Calculated properties

According to r²SCAN, Cu2MgLa2 (Cmmm) (wavelength: 633, thickness: 10) has a smallest principal plasma frequency ħω_p of 3.22 eV, a reflectivity R(λ = 633 nm) of 61 %, a Q_LSP (−ε′/ε″) at 633 nm of 0.55, a CIE L* of 80, a colour coordinate a* of -1 and a b* (yellowness/blueness) of 10.